{"compound": "Ni3In2S2 shandite", "method": "r2SCAN", "reflectance at 450 nm [%]": 39, "reflectance at 550 nm [%]": 42, "reflectance at 633 nm [%]": 42, "reflectance at 650 nm [%]": 41}
{"compound": "Hf2Zn3Al", "space_group": "P63/mmc", "method": "r2SCAN", "reflectance at 450 nm [%]": 46, "reflectance at 550 nm [%]": 50, "reflectance at 633 nm [%]": 52, "reflectance at 650 nm [%]": 52}